Calculated properties

When CNH6F (R3m, rhombohedral) is calculated with r²SCAN, the calculated smallest direct gap is 7.162 eV. When zinc-blende AlP (F-43m) (-1% uniaxial strain along [110]) is calculated with DD-r²SCANH, the calculated smallest direct gap is 4.527 eV. In the lab, unstrained AlP (zincblende, F-43m) shows a smallest direct gap of 3.62 eV (300 K, excitonic gap, photoluminescence).